Computed values

crystal  space group  system  functional  direction-averaged surface stress (tensile positive) [N/m]
C9H10AgNO3(001) surface  P21  top layer 2 H, then O  r²SCAN+rVV10  -0.3
BeH4NO4P(100) surface  Pna21  top layer half a layer of H, then half a layer of N2H4O2, half a layer of H and Be  r2SCAN meta-GGA  0.4
Sc3InS  Pnma  (100) surface, ending in Sc over In  r2SCAN meta-GGA  0.9
Bi2Eu3F4S4(101) surface  I4/mmm  top layer F, then Eu and S  r²SCAN+rVV10  0.7
Si4Y3(100) surface  Cmcm  top layer Si4Y3, then Si4Y3  r2SCAN meta-GGA  1.2
CoGa8Tb2(113) surface  P4/mmm  top layer 2 Ga, then TbGa  r2SCAN meta-GGA  1.4
Ba2InSn(10-1) surface  P21/m  top layer 2 Ba, then InSn  r2SCAN meta-GGA  0.6
half-Heusler MgPtSb  F-43m  (110) surface, ending in MgPtSb over MgPtSb  r2SCAN meta-GGA  0.6
TiSi  Cmcm  (111) surface, ending in Si over Ti  r2SCAN meta-GGA  2.0
Mg3HgSe4  Pmn21  (010) surface, ending in MgHgSe2 over Mg2Se2  r²SCAN+rVV10  0.1
SmTlZn(11-21) surface  P63/mmc  top layer half a layer of Sm, then ZnTl  r2SCAN meta-GGA  1.3
B7CrHo3(100) surface  Cmcm  top layer B7CrHo3, then B7CrHo3  r2SCAN meta-GGA  2.5